DFT results

TiAl₃O₆ in R3, No. 146 by DFT-PBEsol -> volume of the conventional unit cell (hexagonal axes, 30 atoms) 271.8 Å³, volume per atom 9.060 Å³
Pd₃Ni₃GeSi₂ in P6̄, No. 174 by LAK -> volume of the conventional unit cell (9 atoms) 120.4 Å³
Ca₂Pb₄Se₃S₃ in P2/m, No. 10 by SevenNet-l3i5 (machine-learned potential) -> volume of the conventional unit cell 330.3 Å³, number of formula units Z 1, volume per atom 27.52 Å³
CdZnO₂ in P4̄m2, No. 115 by PET-MAD-S 1.6 (machine-learned potential) -> volume of the conventional unit cell (4 atoms) 55.31 Å³, volume per atom 13.83 Å³
RbNaNb₂O₆ in Pm, No. 6 by DFT (r2SCAN) (remark: doubtful: the cell's symmetry or starting geometry may have kept it from a lower structure) -> volume of the conventional unit cell 131.0 Å³, number of formula units Z 1
SnIrO₄ in Cmmm, No. 65 by DFT (r2SCAN) -> volume of the conventional unit cell 137.6 Å³, number of formula units Z 2
SnGe₉ in P1̄, No. 2 by r2SCAN+rVV10 -> volume of the conventional unit cell 473.8 Å³, number of formula units Z 2, volume per atom 23.69 Å³
chalcopyrite copper aluminum sulfide by rVV10 -> volume of the conventional unit cell (16 atoms) 303.8 Å³, volume per atom 18.99 Å³
CuAuF₄ in I4/mcm, No. 140 by DFT (r2SCAN) -> volume of the conventional unit cell (24 atoms) 295.0 Å³
c-hafnia by MACE-MPA-0 (machine-learned potential) -> volume of the conventional unit cell (12 atoms) 130.5 Å³, volume per atom 10.88 Å³
FeCr₂IrO₈ in Cmmm, No. 65 by r2SCAN+U -> volume of the conventional unit cell (Z = 2) 241.0 Å³
Bi2O(SO4) in C2/m by r2SCAN+rVV10 -> volume of the conventional unit cell 521.9 Å³, number of atoms in the cell 32, volume per atom 16.31 Å³
La2TiFeO6 in P4/mmm by DFT-PBE -> volume of the conventional unit cell 121.2 Å³, number of formula units Z 1
Fe₂Co₃Pd in P4mm, No. 99 by r2SCAN+rVV10 -> volume of the conventional unit cell 71.59 Å³, number of atoms in the cell 6
rhombohedral AgBiSe2 in R-3m by DFT-PBEsol -> volume of the conventional unit cell (hexagonal axes, 12 atoms) 285.1 Å³
AuAg₄In in Cmmm, No. 65 by SevenNet-0 (machine-learned potential) -> volume of the conventional unit cell (Z = 2) 224.0 Å³, volume per atom 18.67 Å³
Bi₂Mg₂Te₅ in P3̄m1, No. 164 by rev-vdW-DF2 -> volume of the conventional unit cell (Z = 1) 280.4 Å³
Na₂InAlSe₂S₂ in C2, No. 5 by DFT-PBEsol -> volume of the conventional unit cell 412.3 Å³, number of formula units Z 2
PbGeTe2 in R3m by r2SCAN+rVV10 -> volume of the conventional unit cell (hexagonal axes) 365.4 Å³, number of atoms in the cell 12
LiSnN in P6₃mc, No. 186 by vdW-DF-cx -> volume of the conventional unit cell (Z = 2) 90.06 Å³
Sn₃Ge₃S₃Te₂Se in Cm, No. 8 by DFT (r2SCAN) -> volume of the conventional unit cell (Z = 2) 632.7 Å³, volume per atom 26.36 Å³
Cd6TiO8 in Fm-3m by DFT-PBEsol -> volume of the conventional unit cell 805.0 Å³, number of atoms in the cell 60
NbCu₄ in I4/m, No. 87 by hybrid DFT (HSE06) -> volume of the conventional unit cell (Z = 2) 130.9 Å³
LiScSeTe in R3m by hybrid DFT (HSE06) -> volume of the conventional unit cell (hexagonal axes, Z = 3) 351.8 Å³